Calculated properties

CuInW2O8 (C2/c), Mg on In's site | DD-RSH-CAM | ε(0/-) − E<sub>v</sub> 1.97 eV | E<sub>c</sub> − ε(0/-) 0.54 eV
Mn2(SO4)3 (R-3), at 300 K | r2SCAN+U | cubic anharmonic force as a percentage of the harmonic force at classical thermal displacements 14
Y5As3 (P63/mcm) | r²SCAN | main component V<sub>zz</sub> of the EFG tensor at As 4.04 ×10²¹ V/m² | η of the EFG at As 0.12 | As quadrupolar coupling constant C<sub>Q</sub> (absolute value) 30.4 MHz | highest nuclear quadrupole resonance frequency of arsenic 15.2 MHz
vanadyl arsenate (Pnma, No. 62) | r²SCAN | linear pressure coefficient of E<sub>g</sub> 7.4 meV/GPa | calculated V(dE_g/dV) -0.25 eV | calculated direct band gap deformation potential ∂E<sub>g</sub>,dir/∂ln V -0.30 eV | hydrostatic bulk modulus 34.2 GPa
Ba4BiO6 (R-3c) | r2SCAN, with independent particles | extinction coefficient k of the film at 365 nm 0.14 | film refractive index at 365 nm 2.29
Cu<sub>4</sub>HfTe<sub>4</sub> (I-42m, No. 121), conduction-band electrons | HSE06 + spin-orbit coupling | Seebeck coefficient (1e+18 cm⁻³ doping, 600 K) -660 μV/K | Seebeck coefficient (1e+19 cm⁻³ doping, 600 K) -462 μV/K | Seebeck coefficient (1e+20 cm⁻³ doping, 600 K) -267 μV/K | Seebeck coefficient (1e+21 cm⁻³ doping, 600 K) -99 μV/K
TiAsTe (Immm, No. 71) | r²SCAN | bulk resistivity at room temperature 51.0 μΩ·cm
half-Heusler GdPdSb | r2SCAN+SOC (remark: doubtful: the gap is so narrow that the bands may be crossed or inverted) | calculated band gap 0.12 eV
AlB<sub>3</sub>N<sub>4</sub> (P-43m, No. 215), Ge<sub>B</sub> defect, 1-in-12 replacement | GGA-PBEsol | ΔE<sub>sub</sub> 4.80 eV
TlMoF<sub>4</sub> (C2/c, No. 15) | HSE | calculated minimum direct energy gap 3.77 eV
Y<sub>4</sub>SnS<sub>2</sub> (Cmcm, No. 63) | r2SCAN+rVV10 | stiffness coefficient c<sub>11</sub> 122 GPa | stiffness coefficient c<sub>12</sub> 66.2 GPa | stiffness coefficient c<sub>13</sub> 48.6 GPa | stiffness coefficient c<sub>22</sub> 111 GPa | stiffness coefficient c<sub>23</sub> 59.6 GPa | stiffness coefficient c<sub>33</sub> 141 GPa
Pt<sub>3</sub>Al<sub>7</sub>(110) surface (Im-3m, No. 229) | r²SCAN | electron work function 4.16 eV